Compound, Space group, Theory, Remark, Result
CaTi₂In₃Ga, Fmm2, PET-OMat-S (machine-learned potential), -, volume of the unit cell (Z = 4) 599.3 Å³; volume per atom 21.40 Å³
Al₂SeS, P3m1, r²SCAN+D3(BJ)-ATM, -, volume of the unit cell 187.5 Å³; number of atoms in the cell 8
AgLi₂Bi, Fm3̄m, PET-MAD-S 1.6 (machine-learned potential), doubtful: the cell's symmetry or starting geometry may have kept it from a lower structure, volume of the unit cell (Z = 4) 297.6 Å³; volume per atom 18.60 Å³
AlB2-type HfB₂, -, DFT (r2SCAN), -, volume of the unit cell 29.64 Å³; number of formula units Z 1
Mn₅FeO₈, Cm, PBE+U, -, volume of the unit cell 325.4 Å³; number of formula units Z 2
SiGeS₄, I4̄, SevenNet-l3i5 (machine-learned potential), -, volume of the unit cell (12 atoms) 291.9 Å³
TeAsI, C2, HSE06+D3, -, volume of the unit cell 798.2 Å³; number of formula units Z 8
Cd₈Zn₃AuTe₁₂, P1, r²SCAN+rVV10, -, volume of the unit cell (Z = 1) 777.4 Å³